Simulation summary

DFT (r2SCAN) run on petedunnite (CaZnSi2O6) (C2/c) finished: mean onsite force constant of the calcium atoms = 130 N/m, mean onsite force constant of the zinc atoms = 145 N/m, mean onsite force constant of the silicon atoms = 727 N/m, mean onsite force constant of the oxygen atoms = 315 N/m
r²SCAN+U run on trigonal CoGeRuO6 (P-31c) finished: mean onsite force constant of the cobalt atoms = 138 N/m, mean onsite force constant of the germanium atoms = 336 N/m, mean onsite force constant of the ruthenium atoms = 562 N/m, mean onsite force constant of the oxygen atoms = 224 N/m
DFT (r2SCAN) run on tetragonal NbO2 (I41/a) finished: mean onsite force constant of the niobium atoms = 396 N/m, mean onsite force constant of the oxygen atoms = 204 N/m
r²SCAN+U run on orthorhombic ZnFeRhO4 (Imma) finished: mean onsite force constant of the zinc atoms = 157 N/m, mean onsite force constant of the iron atoms = 226 N/m, mean onsite force constant of the rhodium atoms = 506 N/m, mean onsite force constant of the oxygen atoms = 224 N/m
r²SCAN+U run on Ba2YWO6 (C2/m) finished: mean onsite force constant of the barium atoms = 87 N/m, mean onsite force constant of the yttrium atoms = 263 N/m, mean onsite force constant of the tungsten atoms = 521 N/m, mean onsite force constant of the oxygen atoms = 165 N/m
DFT (r2SCAN) run on orthorhombic YSc2N3 (Immm) finished: mean onsite force constant of the yttrium atoms = 265 N/m, mean onsite force constant of the scandium atoms = 199 N/m, mean onsite force constant of the nitrogen atoms = 172 N/m
DFT (r2SCAN) run on Sr2NCl (R-3m) finished: mean onsite force constant of the strontium atoms = 101 N/m, mean onsite force constant of the nitrogen atoms = 91 N/m, mean onsite force constant of the chlorine atoms = 44 N/m
DFT (r2SCAN) run on orthorhombic SrCeO3 finished: mean onsite force constant of the strontium atoms = 103 N/m, mean onsite force constant of the cerium atoms = 295 N/m, mean onsite force constant of the oxygen atoms = 111 N/m
r²SCAN+rVV10 run on 3R-ZrCl2 (R3m) finished: mean onsite force constant of the zirconium atoms = 245 N/m, mean onsite force constant of the chlorine atoms = 116 N/m
DFT (r2SCAN) run on Sc2Ti2O7 (C2/m) finished: mean onsite force constant of the scandium atoms = 238 N/m, mean onsite force constant of the titanium atoms = 498 N/m, mean onsite force constant of the oxygen atoms = 220 N/m
r²SCAN+U run on elpasolite Cs2KCrF6 finished: mean onsite force constant of the cesium atoms = 35 N/m, mean onsite force constant of the potassium atoms = 61 N/m, mean onsite force constant of the chromium atoms = 454 N/m, mean onsite force constant of the fluorine atoms = 100 N/m
r²SCAN+U run on MgNi2AsO6 (P1) finished: mean onsite force constant of the magnesium atoms = 163 N/m, mean onsite force constant of the nickel atoms = 306 N/m, mean onsite force constant of the arsenic atoms = 508 N/m, mean onsite force constant of the oxygen atoms = 248 N/m
r²SCAN+rVV10 run on Re2O5(SO4)2 (Pba2) finished: mean onsite force constant of the rhenium atoms = 1017 N/m, mean onsite force constant of the sulfur atoms = 1197 N/m, mean onsite force constant of the oxygen atoms = 368 N/m
DFT (r2SCAN) run on orthorhombic Gd3InO6 (Cmc21) finished: mean onsite force constant of the gadolinium atoms = 221 N/m, mean onsite force constant of the indium atoms = 296 N/m, mean onsite force constant of the oxygen atoms = 161 N/m
r²SCAN+rVV10 run on Mg(BF4)2 (C2/m) finished: mean onsite force constant of the magnesium atoms = 174 N/m, mean onsite force constant of the boron atoms = 602 N/m, mean onsite force constant of the fluorine atoms = 238 N/m
DFT (r2SCAN) run on defect wurtzite C2HN3 finished: mean onsite force constant of the carbon atoms = 673 N/m, mean onsite force constant of the hydrogen atoms = 255 N/m, mean onsite force constant of the nitrogen atoms = 660 N/m